Simulation summary

yttrium cobalt silicide (YCo2Si2) (No. 139) by DFT (r2SCAN) → cell volume (Z = 2) 144.5 Å³
wurtzite CdS (P63mc) by DFT (LDA) → cell volume (4 atoms) 97.72 Å³
DyNi2GeSi (P4/nmm) by DFT (PBE) → cell volume (10 atoms) 153.7 Å³
La-Zn compound LaZn (No. 221) by MACE-MPA-0 (machine-learned potential) → cell volume 53.30 Å³, number of formula units Z 1
ordered BeZn1.5Cd0.5Te3 (No. 1) by DFT (PBEsol) → cell volume (12 atoms) 319.9 Å³
C69N4 (R3) by r2SCAN+rVV10 → cell volume (hexagonal axes, Z = 3) 1912 Å³
MgCr5S8 (F-43m) by DFT (PBEsol) → cell volume (56 atoms) 999.4 Å³, volume per atom 17.85 Å³
NaBaCdSb (P4/nmm) by hybrid DFT (HSE06) → cell volume (Z = 2) 268.5 Å³
Ga8P4As3Sb (P3m1) by PET-OMAD-S (machine-learned potential) → cell volume 352.0 Å³, number of formula units Z 1, volume per atom 22.00 Å³
Hf2SnSiO8 (I-4m2) by SevenNet-0+D3(BJ) (machine-learned potential) → cell volume 287.9 Å³, number of formula units Z 2, volume per atom 12.00 Å³
potassium copper molybdenum nitride (KCuMoN2) (No. 115) by PET-OMat-S (machine-learned potential) → cell volume (5 atoms) 83.07 Å³
Hg3Sb2AsP3 (No. 157) by r2SCAN+rVV10+SOC → cell volume (Z = 1) 237.7 Å³, volume per atom 26.41 Å³
LiAgSe (Pmn21) by DFT (r2SCAN) → cell volume (Z = 2) 120.6 Å³
δ′-dititanium nitride by SevenNet-0 (machine-learned potential) → cell volume (Z = 4) 152.6 Å³
Nb3Ni2Si (Cmcm) by DFT (r2SCAN) → cell volume 355.9 Å³, number of atoms in the cell 24
lithium cyanamide (No. 139) by PET-OMAD-S (machine-learned potential) → cell volume 116.4 Å³, number of formula units Z 2
lanthanum boride (LaB) (No. 63) by r2SCAN+rVV10 → cell volume 177.2 Å³, number of atoms in the cell 8
Tl3NdY2Se6 (C2/m) by r2SCAN+rVV10 → cell volume 699.8 Å³, number of atoms in the cell 24, volume per atom 29.16 Å³
magnesium rhodium oxide (Mg2Rh2O5) (No. 55) by DFT (r2SCAN) → cell volume (36 atoms) 358.9 Å³
copper nickel sulfide (CuNi2S4) (No. 65) by DFT (r2SCAN) → cell volume (Z = 4) 436.0 Å³, volume per atom 15.57 Å³
silver copper indium selenide (AgCuIn2Se4) (No. 121) by DFT (r2SCAN) → cell volume 419.3 Å³, number of formula units Z 2
copper palladium oxide (CuPdO2) (No. 47) by r2SCAN+U → cell volume (4 atoms) 46.80 Å³, volume per atom 11.70 Å³
wurtzite indium arsenide by DFT (PBE) → cell volume 117.6 Å³, number of atoms in the cell 4
FeNi5 (P2/m) by hybrid DFT (HSE06) → cell volume (6 atoms) 67.73 Å³